DFT-r2SCAN run on BiIn7 in Fm-3m finished: real dielectric function ε1(633 nm) = -40, imaginary permittivity ε″ at 633 nm = 25
DFT-r2SCAN run on Ni3Mn2Ge in R-3m finished: real dielectric function ε1(633 nm) = -2.5, imaginary permittivity ε″ at 633 nm = 22
DFT-r2SCAN run on AlRhZr in P-62m finished: real dielectric function ε1(633 nm) = 6.7, imaginary permittivity ε″ at 633 nm = 27
DFT-r2SCAN run on PtCu4Au in Pmmm finished: real dielectric function ε1(633 nm) = -9.7, imaginary permittivity ε″ at 633 nm = 16
DFT-r2SCAN run on NbNaB4 in P6/mmm finished: real dielectric function ε1(633 nm) = 5.0, imaginary permittivity ε″ at 633 nm = 15
DFT-r2SCAN run on SnYGe2 in P4/mmm finished: real dielectric function ε1(633 nm) = -19, imaginary permittivity ε″ at 633 nm = 24
DFT-r2SCAN run on Ga7Ir4La3 in C2/m finished: real dielectric function ε1(633 nm) = -1.1, imaginary permittivity ε″ at 633 nm = 21
DFT-r2SCAN run on AlCuY2 in P4/mmm finished: real dielectric function ε1(633 nm) = 0.32, imaginary permittivity ε″ at 633 nm = 21
DFT-r2SCAN run on La2MgCoZn in P4/mmm finished: real dielectric function ε1(633 nm) = -6.3, imaginary permittivity ε″ at 633 nm = 14
DFT-r2SCAN run on Al6CuNi5 in Cmmm finished: real dielectric function ε1(633 nm) = 3.7, imaginary permittivity ε″ at 633 nm = 6.9
DFT-r2SCAN run on VNb4Ta in P-3m1 finished: real dielectric function ε1(633 nm) = -5.5, imaginary permittivity ε″ at 633 nm = 19
DFT-r2SCAN run on CrP in P-6m2 finished: real dielectric function ε1(633 nm) = 13, imaginary permittivity ε″ at 633 nm = 20
DFT-r2SCAN run on SnGaPd6Ba2 in C2/m finished: real dielectric function ε1(633 nm) = 3.2, imaginary permittivity ε″ at 633 nm = 18
DFT-r2SCAN run on AlMg5La6 in Cmmm finished: real dielectric function ε1(633 nm) = -8.2, imaginary permittivity ε″ at 633 nm = 21
r²SCAN+rVV10 run on BaRhPdBi2 in P21/m finished: real dielectric function ε1(633 nm) = -3.4, imaginary permittivity ε″ at 633 nm = 8.2
DFT-r2SCAN run on Al9FeCa in P63/mmc finished: real dielectric function ε1(633 nm) = -3.9, imaginary permittivity ε″ at 633 nm = 32